Computed values

- Nb2Rh2InSb (space group I-42d), electrons: HSE06 + SOC thermopower S with 1e+18 carriers/cm³ at 900 K -436 μV/K, thermopower S with 1e+19 carriers/cm³ at 900 K -421 μV/K, thermopower S with 1e+20 carriers/cm³ at 900 K -236 μV/K, thermopower S with 1e+21 carriers/cm³ at 900 K -103 μV/K
- As3Ga2In (space group Cc), p-type transport: r2SCAN + SOC (remark: The undoped crystal's own electrons and holes change the coefficient by 10 μV/K or more up to 10¹⁸ per cm³ at 900 K, and the second set's often at heavier doping and lower temperature too. Those values hang on the gap, and on giving electrons and holes the same relaxation time. r2SCAN usually makes a gap too narrow. HSE06 gives these bands a gap of 0.91 eV) thermopower S with 1e+18 carriers/cm³ at 900 K 216 μV/K, thermopower S with 1e+19 carriers/cm³ at 900 K 421 μV/K, thermopower S with 1e+20 carriers/cm³ at 900 K 243 μV/K, thermopower S with 1e+21 carriers/cm³ at 900 K 104 μV/K
- Ag2ZnSiTe4 (space group I-42m), holes: HSE06 + SOC thermopower S with 1e+18 carriers/cm³ at 900 K 457 μV/K, thermopower S with 1e+19 carriers/cm³ at 900 K 414 μV/K, thermopower S with 1e+20 carriers/cm³ at 900 K 244 μV/K, thermopower S with 1e+21 carriers/cm³ at 900 K 114 μV/K
- pyrite-type MgO2, p-type transport: r2SCAN + SOC thermopower S with 1e+18 carriers/cm³ at 900 K 884 μV/K, thermopower S with 1e+19 carriers/cm³ at 900 K 686 μV/K, thermopower S with 1e+20 carriers/cm³ at 900 K 488 μV/K, thermopower S with 1e+21 carriers/cm³ at 900 K 290 μV/K